KZr12Te16 (potassium zirconium telluride) [P-1] by r2SCAN → volume of the conventional unit cell 855.8 Å³, number of atoms in the cell 29
LaY3P4 (lanthanum yttrium phosphide) [Cmmm] by r²SCAN+rVV10 → cell volume V 383.5 Å³, number of atoms in the cell 16